Within r²SCAN, LaMoN3 (Cmcm, No. 63) is found to have a volume of the unit cell of 304.6 Å³ and a number of atoms in the cell of 20.